Task: estimate the DD-RSH-CAM result for H_i in Ag3AuSe2 in I4132.
Answer: transition level above valence band (+1/0) 0.94 eV and transition level below conduction band (+1/0) 0.00 eV

Q: What does DFT-HSE06 give for F on O's site in Sr4Nb2O9 in P63/m (site 6h at 0.45 0.04 0.25)?
A: The transition level above valence band (+1/0) is 4.30 eV, the transition level below conduction band (+1/0) is 1.12 eV, the transition level above valence band (0/-1) is 4.62 eV and the transition level below conduction band (0/-1) is 0.79 eV.

Q: What does DFT-HSE06 give for O_i in eulytite-type Bi4Ge3O12 (remark: further charges may be stable)?
A: The transition level above valence band (+1/0) is 0.80 eV, the transition level below conduction band (+1/0) is 4.15 eV, the transition level above valence band (0/-2) is 2.00 eV and the transition level below conduction band (0/-2) is 2.95 eV.

Q: What does DD-RSH-CAM give for Mn_Pm in Cs3Pr2PmS6 in C2/m (remark: 4f levels left out)?
A: The transition level above valence band (+3/0) is 0.78 eV, the transition level below conduction band (+3/0) is 2.93 eV, the transition level above valence band (0/-1) is 0.79 eV and the transition level below conduction band (0/-1) is 2.92 eV.

Task: estimate the DFT-r2SCAN result for a H_i-Si_La pair in hexagonal La2O3 in P-3m1.
Answer: transition level above valence band (+2/0) 2.77 eV and transition level above valence band (0/-2) 4.01 eV

Task: estimate the DFT-HSE06 result for S vacancy in Cd3TeS2 in Fdd2 (site 8a at 0 0 0.14) (remark: further charges may be stable).
Answer: transition level above valence band (+2/0) 1.07 eV and transition level below conduction band (+2/0) 0.60 eV

Q: What does r²SCAN with HSE06 band edges give for Mg_i in dolomite CaMg(CO3)2 in R-3 (remark: further charges may be stable)?
A: The transition level above valence band (+2/+1) is 3.55 eV, the transition level below conduction band (+2/+1) is 3.67 eV, the transition level above valence band (+1/0) is 4.66 eV and the transition level below conduction band (+1/0) is 2.55 eV.

Task: estimate the DFT-HSE06 result for Cd vacancy in Mg2Cd3TeS4 in I-4m2 (site 4e at 0 0 0.19).
Answer: transition level above valence band (-1/-2) 1.07 eV and transition level below conduction band (-1/-2) 0.70 eV

Task: estimate the DFT-HSE06 result for Mg_As in As2Se3 in P-1 (site 2i at 0.06 0.13 0.16).
Answer: transition level above valence band (+1/-1) 0.60 eV and transition level below conduction band (+1/-1) 1.30 eV

Q: What does r²SCAN with HSE06 band edges give for Er_Cd in Cu2CdGeTe2S2 in C2 (remark: further charges may be stable; 4f levels left out)?
A: The transition level above valence band (+1/-1) is 0.95 eV and the transition level below conduction band (+1/-1) is 0.09 eV.

Task: estimate the DD-RSH-CAM result for Ac_Ca in CaAcAgTe3 in P21/m.
Answer: transition level above valence band (+1/0) 1.67 eV and transition level below conduction band (+1/0) 0.03 eV

Q: What does r²SCAN with HSE06 band edges give for H_i in wollastonite (CaSiO3) in P-1?
A: The transition level above valence band (+1/-1) is 4.46 eV and the transition level below conduction band (+1/-1) is 2.20 eV.

Q: What does r²SCAN with HSE06 band edges give for O_i in beta-Li3PO4 in Pmn21?
A: The transition level above valence band (+1/0) is 1.35 eV, the transition level below conduction band (+1/0) is 6.66 eV, the transition level above valence band (0/-1) is 4.08 eV, the transition level below conduction band (0/-1) is 3.93 eV, the transition level above valence band (-1/-2) is 4.55 eV and the transition level below conduction band (-1/-2) is 3.46 eV.

Q: What does r²SCAN+rVV10 with HSE06 band edges give for H_i in Zn3BeTe4 in I-42m?
A: The transition level above valence band (+1/-1) is 0.84 eV and the transition level below conduction band (+1/-1) is 1.94 eV.

Q: What does DFT-HSE06 give for H_i in Sb4(P2Se6)3 in P21/c?
A: The transition level above valence band (+1/-1) is 1.33 eV and the transition level below conduction band (+1/-1) is 0.74 eV.

Task: estimate the r²SCAN with HSE06 band edges result for Cu vacancy in Cu2BeSiSe4 in I-42m.
Answer: transition level above valence band (0/-1) 0.08 eV and transition level below conduction band (0/-1) 1.62 eV